Calculated properties

With r²SCAN+rVV10, we obtain for SrAu2GaSn (Imm2) a unit cell volume (10 atoms) of 226.9 Å³ and a volume per atom of 22.69 Å³.

Calculations on HfTiO4 (P2/c) with DFT-PBEsol (remark: doubtful) yield a unit cell volume of 152.3 Å³ and a number of atoms in the cell of 12.

Calculations on Pt<sub>3</sub>Ni<sub>4</sub> (Immm, orthorhombic) with MACE-MPA-0 (machine-learned potential) yield a unit cell volume of 183.4 Å³ and a number of atoms in the cell of 14.

Calculations on ZrGe<sub>2</sub>SiO<sub>8</sub> (Cmm2, orthorhombic) with DFT-PBEsol yield a unit cell volume of 236.5 Å³, a number of atoms in the cell of 24 and a volume per atom of 9.853 Å³.

With r²SCAN+rVV10, we obtain for Sb<sub>2</sub>Si<sub>2</sub>As<sub>8</sub>Te<sub>3</sub>Se<sub>3</sub> (P1, triclinic) a unit cell volume (18 atoms) of 521.8 Å³ and a volume per atom of 28.99 Å³.

With SG4, we obtain for Na<sub>2</sub>ScSbSe<sub>2</sub>S<sub>2</sub> (P2/m, monoclinic) a unit cell volume (8 atoms) of 179.6 Å³.

Calculations on Ti<sub>2</sub>PtPd (P4/mmm, tetragonal) with DFT-PBEsol yield a unit cell volume (Z = 1) of 59.79 Å³.

Calculations on PCl<sub>4</sub> (P2<sub>1</sub>, monoclinic) with r²SCAN+rVV10 yield a unit cell volume (Z = 4) of 535.8 Å³.

Calculations on K4RbAs2 (R-3m) with r²SCAN+rVV10 yield a unit cell volume (hexagonal axes) of 1508 Å³, a number of formula units Z of 6 and a volume per atom of 35.91 Å³.

Calculations on cubic MgO<sub>2</sub> with DFT (LDA) yield a unit cell volume of 109.0 Å³, a number of atoms in the cell of 12 and a volume per atom of 9.083 Å³.

With DFT-r2SCAN, we obtain for CdVSbO6 (P-31c) a unit cell volume of 217.3 Å³ and a number of atoms in the cell of 18.

Calculations on ThMn<sub>2</sub>Co<sub>3</sub> (P6/mmm, hexagonal) with DFT-r2SCAN yield a unit cell volume of 91.02 Å³ and a number of formula units Z of 1.

Calculations on MgTaOsGa (F-43m) with DFT-r2SCAN yield a unit cell volume (16 atoms) of 246.2 Å³.

Calculations on Hf<sub>2</sub>RuPdP<sub>2</sub> (I-42d, tetragonal) with DFT-HSE06 yield a unit cell volume (Z = 4) of 416.8 Å³.

With WC, we obtain for MgTlO<sub>6</sub>Br (P312, trigonal) a unit cell volume (Z = 1) of 105.3 Å³ and a volume per atom of 11.70 Å³.

Calculations on PbGe7 (I-42m) with DFT-HSE06 yield a unit cell volume of 398.2 Å³ and a number of formula units Z of 2.

With optB86b-vdW, we obtain for D022 VNi<sub>3</sub> a unit cell volume of 87.76 Å³ and a number of formula units Z of 2.

With optB86b-vdW, we obtain for LiTlF<sub>4</sub> (I4<sub>1</sub>/a, tetragonal) a unit cell volume (24 atoms) of 289.2 Å³.

With DFT-r2SCAN, we obtain for Cs<sub>2</sub>Cu<sub>9</sub>Te<sub>2</sub>Se<sub>5</sub> (I4mm, tetragonal) a unit cell volume (Z = 2) of 770.0 Å³ and a volume per atom of 21.39 Å³.

Calculations on CaAlSi (I4<sub>1</sub>md, tetragonal) with r²SCAN+rVV10 yield a unit cell volume of 262.0 Å³, a number of atoms in the cell of 12 and a volume per atom of 21.83 Å³.

With DFT-HSE06, we obtain for TaSi<sub>2</sub>C<sub>3</sub> (P6<sub>3</sub>mc, hexagonal) a unit cell volume of 138.8 Å³ and a number of atoms in the cell of 12.

Calculations on PbSn<sub>3</sub>O<sub>8</sub> (C222, orthorhombic) with r²SCAN+rVV10 yield a unit cell volume (24 atoms) of 337.2 Å³.

Calculations on Cr<sub>2</sub>Ga<sub>3</sub>Si (P4/mmm, tetragonal) with DFT-r2SCAN yield a unit cell volume (Z = 1) of 94.20 Å³.

With r²SCAN+rVV10, we obtain for Mo<sub>3</sub>B<sub>2</sub>S<sub>9</sub> (P-62m, hexagonal) a unit cell volume (Z = 1) of 254.0 Å³ and a volume per atom of 18.14 Å³.

Calculations on CsCaAlF<sub>6</sub> (F-43m, cubic) with DFT-r2SCAN yield a unit cell volume of 572.4 Å³ and a number of formula units Z of 4.

Calculations on SrAg<sub>2</sub>O<sub>2</sub> (I4<sub>1</sub>/amd, tetragonal) with DFT-r2SCAN yield a unit cell volume (20 atoms) of 333.6 Å³.

With DFT-r2SCAN, we obtain for Cr<sub>3</sub>GaN (P-4m2, tetragonal) a unit cell volume (Z = 1) of 62.70 Å³.

With DFT-r2SCAN, we obtain for LiPd<sub>2</sub>Be<sub>15</sub> (P3m1, trigonal) a unit cell volume (18 atoms) of 160.2 Å³.

Calculations on SbICl<sub>2</sub> (Pnma, orthorhombic) with r²SCAN+rVV10 yield a unit cell volume of 526.1 Å³ and a number of atoms in the cell of 16.

Calculations on La4Rh2Br3 (P-3m1) with r²SCAN+rVV10 yield a unit cell volume (Z = 1) of 271.0 Å³.

With PBE+D3, we obtain for ordered In<sub>0.25</sub>Ga<sub>0.75</sub>Sb (Amm2, orthorhombic) a unit cell volume (16 atoms) of 500.8 Å³ and a volume per atom of 31.30 Å³.

Calculations on IrNi<sub>6</sub>Cu (P4/mmm, tetragonal) with DFT-HSE06 yield a unit cell volume of 92.13 Å³ and a number of formula units Z of 1.